First-principles data

Task: estimate the r2SCAN+rVV10 result for TiMn5Ga3Sn (Cm).
Answer: density 7.12 g/cc, cohesion energy 3.70 eV atom⁻¹ and density of states at the Fermi level 0.37 per eV per atom

Task: estimate the GGA-PBE result for orthorhombic Ta9Rh2B8 (Immm).
Answer: density 13.94 g/cc, energy relative to competing phases 66 meV per atom, cohesion energy 7.81 eV atom⁻¹ and density of states at the Fermi level 0.57 per eV per atom

Task: estimate the r²SCAN result for tetragonal BaMo2As2 (I4/mmm).
Answer: density 7.15 g/cc, cohesion energy 4.43 eV atom⁻¹ and density of states at the Fermi level 0.57 per eV per atom

Q: What does r²SCAN give for trigonal BaCd2P2 (P-3m1)?
A: The density is 5.47 g/cc, the energy relative to competing phases is -85 meV per atom and the cohesion energy is 2.95 eV atom⁻¹.